Calculated properties

EuBi2O4Cl (P4/mmm) by r2SCAN meta-GGA => magnetic moment 0.00 μB/formula unit
NiAgAl2 (Fm-3m) by r2SCAN meta-GGA => total magnetic moment per formula unit 0.00 μB